DFT results

* I-MoCu2S4: r2SCAN+rVV10 average on-site IFC (Cu) 105 N/m, average on-site IFC (Mo) 483 N/m, average on-site IFC (S) 168 N/m
* Fe2Sr3O5 in Immm, (0 1 1) surface plane, top layer half a plane of Sr, then O, Sr and O, from the bulk band edges: r2SCAN+U surface electron affinity χ 1.55 eV
* Al2CuY6 in P4_2/mnm: r2SCAN meta-GGA average Bader charge of Y 1.10 e, average Bader charge of Cu -1.83 e, average Bader charge of Al -2.39 e
* SnCdAsP in I2_12_12_1: r2SCAN+SOC (remark: The undoped crystal's own electrons and holes change the coefficient by 10 μV/K or more up to 10¹⁸ per cm³ at 600 K and up to 10¹⁹ at 900 K, and the second set's often at heavier doping and lower temperature too. Those values, of which some even have their sign reversed, hang on the gap, and on giving electrons and holes the same relaxation time. r2SCAN usually makes a gap too narrow. HSE06 gives these bands a gap of 0.75 eV) intrinsic conductivity per unit relaxation time (σ/τ) at T = 300 K 0.00052 ×10¹⁸ per Ω m s, intrinsic conductivity per unit relaxation time (σ/τ) at T = 600 K 0.067 ×10¹⁸ per Ω m s, intrinsic conductivity per unit relaxation time (σ/τ) at T = 900 K 0.41 ×10¹⁸ per Ω m s
* ordered LiTa0.5Nb0.5O3 in Pmm2, F_O (next to 1 Nb), 1 in 18: SevenNet-l3i5 (machine-learned potential) substitution energy E_sub -0.90 eV
* Ni2PdZn8 in C2/m: r2SCAN meta-GGA size of the Pd NMR quadrupolar coupling C_Q 34.4 MHz, position of the highest-frequency peak in the palladium NQR spectrum 10.1 MHz
* Ca4Au3Ga in Pmm2: r2SCAN meta-GGA (remark: metallic, and in good metals electrons carry most of the heat) bulk/shear modulus ratio 2.67, longitudinal wave speed c_L 3.27 km s⁻¹, speed of sound (transverse waves) 1.64 km s⁻¹, average elastic wave velocity v_m 1.84 km s⁻¹, θ_Debye 186 K, minimum lattice thermal conductivity κ_min 0.42 W/m-K
* ordered Sc0.2In0.8N in I4/m, (1 0 0) surface plane, 7.3 Å film: r2SCAN meta-GGA mean nearest-neighbor separation 2.175 Å, slab thickness d between the centres of the outermost atoms 7.583 Å, minimum interatomic distance 2.100 Å
* CuSi2P3 in Imm2, electrons in the conduction band: HSE06+SOC 300 K Seebeck coefficient when doped to 1e+18 carriers per cubic centimeter -450 uV/K, 300 K Seebeck coefficient when doped to 1e+19 carriers per cubic centimeter -268 uV/K, 300 K Seebeck coefficient when doped to 1e+20 carriers per cubic centimeter -101 uV/K, 300 K Seebeck coefficient when doped to 1e+21 carriers per cubic centimeter -42 uV/K
* Au5Ag4Pd in P4/mmm: r2SCAN meta-GGA intraband plasma frequency 7.40 eV, Fermi velocity v_F (rms) 11.0 ×10⁵ m/s, electrical resistivity times electron MFP 10.6 ×10⁻¹⁶ Ω m², lowest plasma frequency ω_p 6.98 eV, maximum plasma frequency 7.61 eV, ρ × λ (best axis) 9.55 ×10⁻¹⁶ Ω m²
* NiPt2O6As in C2/c: r2SCAN+U total DOS at the Fermi energy calculated with SOC 0.12 per eV per atom
* Zn3In2Te6 in R3, electrons: HSE06+SOC 300 K Seebeck coefficient when doped to 1e+18 carriers per cubic centimeter -254 uV/K, 300 K Seebeck coefficient when doped to 1e+19 carriers per cubic centimeter -97 uV/K, 300 K Seebeck coefficient when doped to 1e+20 carriers per cubic centimeter -65 uV/K
* Sr2CuIn3 in Cm: r2SCAN meta-GGA hyperbolic bandwidth 0.00 eV, average imaginary part of the interband relative permittivity (800–2500 nm) 29
* HfBaN2 in P4/nmm, at 300 K: r2SCAN meta-GGA frequency below which phonons contribute 50% of κ_L in 100 nm grains 95 cm^-1, frequency below which phonons contribute 90% of κ_L in 100 nm grains 433 cm^-1
* Al3CuCoIr in P4mm: PBEsol+SOC net magnetization 0.05 Bohr magnetons per atom
* spinel Ni3O4: r2SCAN+U elastic stiffness constant C11 256 GPa, elastic stiffness constant C12 167 GPa, elastic stiffness constant C44 85.1 GPa
* film of hexagonal MgTe(11-20) on cubic SrTiO3(100): r2SCAN+rVV10 W_sep 0.848 J/m², shortest film–substrate distance 2.14 Å, interfacial dipole 1.82 eV
* Li2TaNbO4 in P-3m1, 2 + 2 superlattice: GGA-PBEsol orientationally averaged effective hole mass (harmonic average) 0.775 m_0, G_Hill 112.5 GPa, Young's modulus (Voigt–Reuss–Hill average) 276.4 GPa, VRH Poisson's ratio 0.228, polycrystalline longitudinal sound velocity 6.417 km s⁻¹, v_t (polycrystal) 3.809 km s⁻¹
* NaLaPbSeTe2 in Cmcm: MACE-MPA-0 (machine-learned potential) formation energy per atom -1.01 eV atom⁻¹
* SnNpCs2S4 in P2/m: r2SCAN+rVV10 electron density-of-states effective mass 7.7 m_0, effective density of states in the conduction band at 300 K 5.4e+20 cm^-3, energy offset of the next same-spin conduction band 0.02 eV, hole effective mass 0.71 m_0, density of states effective mass of holes 0.84 m_0, VB effective density of states at 300 K 1.9e+19 cm^-3
* HgGaTeI in P3m1, sheet, 2 layers: r2SCAN+rVV10 cleavage energy E_cl 0.27 J/m²
* Sc5RbS8 in C2/m: r2SCAN meta-GGA energy above the convex hull 3 meV atom⁻¹, atomization energy per atom 5.34 eV atom⁻¹, mass density 2.95 g/cm³
* C2/c ZnSiO3(110) on P21/m V2O5(001): r2SCAN+rVV10 with HSE06 band edges valence band offset (ZnSiO3 relative to V2O5) 0.869 eV, conduction band offset (ZnSiO3 relative to V2O5) 3.59 eV
* Sc2MgIr2 in Immm: r2SCAN meta-GGA n(Sc 3d) per atom summed over filled states 1.8, Sc 3d-band center vs. E_F (occupied states) -2.42 eV, n(Ir 5d) per atom summed over filled states 8.3, Ir 5d-band center vs. E_F (occupied states) -2.71 eV
* BiYSe2 in R-3m: r2SCAN+rVV10, from the Fermi surface average plasma frequency 3.61 eV
* Zn2MoTi2Zr in Cmmm, +1.5% uniaxial strain along [001]: GGA-PBEsol computed electronic band gap 0.00 eV
* TiS3 monolayer in contact with Ir(111): r2SCAN+rVV10 (remark: the sheet didn't stay whole) unrelaxed work of adhesion 2.633 J/m², monolayer–substrate separation 2.195 Å, WF of the contact 5.619 eV, E_vac(with sheet) − E_vac(without sheet) -0.670 eV
* GaHg2NaCl4 in P1: r2SCAN+rVV10 formation energy per atom -1.17 eV atom⁻¹
* RuBa3H6O in P4/mbm: HSE06 hybrid DFT computed E_g^dir 3.42 eV
* In3As2Sb in P31m: PET-OMat-S+D3(BJ) (machine-learned potential) lowest optical-branch frequency at the BZ center (negative for an imaginary mode) 31.78 cm^-1
* PaHo2K2S6 in C2/m: r2SCAN+rVV10 electron band mass 1.40 m_0
* Ca2GeSi2 in C2/m: r2SCAN meta-GGA nearest-neighbour Si–Si distance 2.33 Å, nearest-neighbour Ge–Si distance 2.46 Å, nearest-neighbour Ca–Si distance 2.91 Å, nearest-neighbour Ca–Ge distance 2.96 Å